Calculations on hafnium germanate (HfGeO4) [I-4m2, no. 119] with r2SCAN+D3(BJ) yield a mean clamped-ion dielectric constant of 3.912, a static refractive index n(0) averaged over directions of 1.978 and a birefringence (ne − no) of 0.014.
Calculations on PdAsTe4 [P2/m, no. 10] with r2SCAN+rVV10 yield an electronic DOS at the Fermi energy of 0.53 per eV per atom.
Calculations on LiSnN [P63mc, no. 186] with r2SCAN+rVV10 yield a bulk elastic modulus of 60 GPa.
Calculations on ScNi4As2 [P42/mnm, no. 136] with r²SCAN yield a pressure coefficient of the highest-frequency mode of 3.9 cm-1/GPa, a −∂ln ν/∂ln V for the topmost phonon mode of 2.19, a minimum mode Grüneisen parameter for frequencies at or above 50 cm-1 of 1.0 and a K0 of 168 GPa.
With r2SCAN+U, we obtain for Cs2UI6 [Fm-3m, no. 225] a mean atomic volume of 49 Å³/atom.
With r2SCAN+rVV10 and r2SCAN, we obtain for barium trisulfide (BaS3) [P21212, no. 18] a Froehlich coupling parameter of the electron polaron of 1.93, an e⁻ polaron binding energy of 38 meV, a m*_pol (electron) of 0.69 m0 and an effective LO phonon energy ħω_LO of 19 meV.
Calculations on the Cs2AgF4(100) surface [I4/mmm, no. 139] (film 11.1 angstroms in thickness) with GGA-PBEsol yield an average DOS within approximately ±0.2 eV of the Fermi level of 0.432 states/eV per atom.
With r²SCAN, we obtain for LaBiO4 [P21/c, no. 14] a highest phonon frequency ω_max of 653 cm-1, a frequency of the highest longitudinal optical (LO) mode at the Γ point of 653 cm-1, an average phonon frequency of 298 cm-1, a first-moment Debye temperature of 572 K, a largest frequency gap in the phonon band structure of 6 cm-1 and a phonon zero-point energy EZP of 55.4 meV atom⁻¹.
Calculations on Sc3Zn8 [Immm] with r²SCAN yield a CIE 1976 lightness of 74, a CIELAB red-green coordinate a* of 7, a color parameter b* of -1 and a C*ab of 7.
With r²SCAN, we obtain for Y3IrAu2 [P4/mmm, no. 123] a formation enthalpy of -0.9 eV atom⁻¹.
Calculations on monoclinic chromium monosulfide with HSE06+D3 (remark: D3 may have made this false) yield a theoretical min. direct gap of 1.79 eV.
With r2SCAN+SOC, we obtain for a neutral vacancy on the titanium sublattice (V_Ti) in MgTiGa2 [P4/mmm, no. 123] (cell size N_atoms = 32) an average DOS within approximately ±0.4 eV of the Fermi level of 0.393 states/eV per atom.